Computed values

molybdenum boride MoB in #141, T/K = 300; DFT-r2SCAN; third-order force as a percentage of the second-order force for classical thermal displacements: 11; Γ_4ph as a percentage of Γ_total for heat-carrying phonons: 2; wave-like tunneling share of κL in percent: 1
yttrium aluminum nitride YAl₂N₃ in #36; DFT-r2SCAN; n (E ∥ a): 2.265; refractive index for polarisation parallel to the b-axis: 2.237; n (E ∥ c): 2.241